DFT results

With DFT (PBEsol), we obtain for Fe8Ga2AlZn (space group P-1, No. 2) (remark: another spin order may be lower) a magnetic moment of 17.44 μB per formula unit.
Calculations on titanium tritelluride (space group P4/mmm, No. 123) with DFT (PBEsol) (remark: another spin order may be lower) yield a magnetic moment of 1.94 μB/formula unit.
Calculations on Li3TcO5 (space group P2_1/m, No. 11) with r²SCAN+rVV10 yield a net moment per formula unit of 0.00 μB.
With r²SCAN+rVV10, we obtain for Zr2CCl2 (space group R-3m, No. 166) a magnetic moment per formula unit of 0.00 μB.
With DFT (PBE), we obtain for VTa2NbO8 (space group Cmm2, No. 35) (remark: another spin order may be lower) a total magnetic moment per formula unit of 3.35 μB.
With DFT (r2SCAN), we obtain for La2ScNiPt2C4 (space group P21/c) a magnetic moment of 0.00 μB per formula unit.
Calculations on Hg5Te4S (space group R3m, No. 160) with HSE06+D3 yield a magnetic moment of 0.00 μB/formula unit.
Calculations on Fe2Au4Pd3 (space group C2/m, No. 12) with r²SCAN+rVV10 (remark: another spin order may be lower) yield a magnetic moment per formula unit of 7.35 μB.
With DFT (r2SCAN), we obtain for Mn4AlGe (space group Pmc2_1, No. 26) a total magnetic moment per formula unit of 0.00 μB.
Calculations on V3Cr2Al2 (space group R-3m, No. 166) with DFT (r2SCAN) (remark: doubtful) yield a total magnetic moment of 1.24 μB per formula unit.
With DFT (r2SCAN), we obtain for Y3Cu5 (space group P-62m, No. 189) a total spin moment of 0.00 μB/formula unit.
With DFT (r2SCAN), we obtain for Gd2MnOs3 (space group P63/mmc) a net moment per formula unit of 10.84 μB.
With r²SCAN+U, we obtain for Fe4(PO4)3 (space group C2/c, No. 15) a magnetic moment of 0.00 μB/formula unit.
With DFT (r2SCAN), we obtain for Mg3Ag4Sn (space group P4/mmm, No. 123) a net magnetic moment of 0.00 μB/formula unit.
Calculations on Ba2C (space group P4/mmm, No. 123) with DFT (r2SCAN) yield a total magnetic moment of 0.50 μB per formula unit.
With r²SCAN+rVV10, we obtain for NaInTe2 (space group Ibam, No. 72) a magnetic moment per formula unit of 0.00 μB.